tantalum nitride (11-20) [P-62m] on top of PtSn(10-11) | r2SCAN+rVV10 | closest atomic contact across the interface: 2.11 Å
hexagonal lanthanum(0001) on top of zinc oxide (0001)A | r2SCAN+rVV10 | closest atomic contact across the interface: 2.28 Å | interface dipole: -0.556 eV
Ti2GaN(0001) on top of lutetium niobate (110) | r2SCAN+rVV10 | closest atomic contact across the interface: 1.96 Å | interface dipole: 2.93 eV
platinum(110) on top of trigonal lanthanum oxide (01-11) | r2SCAN+rVV10 | closest atomic contact across the interface: 2.05 Å | interface dipole: 1.95 eV
niobium(110) on top of bismuth oxyselenide (101) | r2SCAN+rVV10 | closest atomic contact across the interface: 2.05 Å
zirconium disilicide (010) on top of indium sulfide (001) | r2SCAN+rVV10 | closest atomic contact across the interface: 2.75 Å
platinum(110) on top of Si2CN4(100), coincidence cell 2 | r2SCAN+rVV10 | closest atomic contact across the interface: 2.04 Å | interface dipole: -0.141 eV
titanium cobalt antimonide (100) on top of Sr2In2O5(100) | r2SCAN+rVV10 | closest atomic contact across the interface: 1.79 Å
vanadium diboride (10-12) on top of aluminum antimonide (110) | r2SCAN+rVV10 | closest atomic contact across the interface: 2.13 Å | interface dipole: -0.612 eV
Pn-3m SiC2N4(111) on Pnma TlAgTe(100) | r2SCAN+rVV10 | closest atomic contact across the interface: 2.53 Å
tungsten diphosphide (010) on top of AgScO2(01-12) | r2SCAN+rVV10 | closest atomic contact across the interface: 1.59 Å | interface dipole: 1.40 eV
molybdenum mononitride (10-11) on top of magnesium silicide (111) | r2SCAN+rVV10 | closest atomic contact across the interface: 2.02 Å | interface dipole: 0.95 eV
ruthenium(0001) on top of strontium fluoride (111) | r2SCAN+rVV10 | closest atomic contact across the interface: 2.53 Å | interface dipole: 1.49 eV
Pm-3m Sc3InN(100) on P-421m BaS3(001) | r2SCAN+rVV10 | closest atomic contact across the interface: 2.44 Å | interface dipole: -2.30 eV
ruthenium aluminide (111) on top of bismuth telluride (0001) | r2SCAN+rVV10 | closest atomic contact across the interface: 2.60 Å
indium(110) on top of yttrium disilicate (110) | r2SCAN+rVV10 | closest atomic contact across the interface: 2.36 Å | interface dipole: 0.44 eV
NbPd3(001) on top of palladium disulfide (001) | r2SCAN+rVV10 | closest atomic contact across the interface: 2.42 Å | interface dipole: 0.06 eV
zirconium trialuminide (001) on top of indium antimonide (100) | r2SCAN+rVV10 | closest atomic contact across the interface: 2.83 Å | interface dipole: -0.92 eV
iron(100) on top of vanadium nitride (100) | r2SCAN+rVV10 | closest atomic contact across the interface: 1.90 Å
antimony(01-15) on top of BST50(110) [perovskite (100)] | r2SCAN+rVV10 | closest atomic contact across the interface: 2.83 Å | interface dipole: -0.35 eV
Fm-3m ScB12(111) on P63mc AlN(10-10), fit 2 | r2SCAN+rVV10 | closest atomic contact across the interface: 1.51 Å
Cmc21 Y3GaO6(110) on P3221 SiO2(10-10) | r2SCAN+rVV10 | closest atomic contact across the interface: 1.62 Å
titanium(10-10) on top of lanthanum copper oxyselenide (101) | r2SCAN+rVV10 | closest atomic contact across the interface: 1.89 Å | interface dipole: 0.667 eV
magnesium fluoride (100) on top of BiAlO3(11-20) | r2SCAN+rVV10 | closest atomic contact across the interface: 1.85 Å